Simulation summary

crystal & space group & system & functional & remark & energy difference ΔE with respect to the ferromagnetically initialised state [meV per Mn atom] \\
\hline
Mn$_{2}$LaSr$_{2}$O$_{7}$ & I4mm & without spin polarization & rSCAN & doubtful: it includes the strain energy of another functional's geometry & 1936 \\